Calculated properties

## In2Mg6N [P4/mmm, no. 123]
TM results
remark: doubtful: the average over energy may be far from the value at the Fermi level itself, and can even change the other way
density of states within about 0.2 eV of the Fermi level: 0.321 states/eV per atom

## Ir5Ru [Cmmm, no. 65]
OFR2 results
density of states within about 0.2 eV of the Fermi level: 0.877 states/eV per atom

## Ru5TaSi4 [P4/mmm, no. 123], under 4 GPa pressure
DFT (PBEsol) results
density of states within about 0.2 eV of the Fermi level: 0.356 states/eV per atom

## Ga2Ir3Ta [P4/mmm, no. 123], under 5 GPa pressure
mBEEF results
density of states within about 0.2 eV of the Fermi level: 0.246 states/eV per atom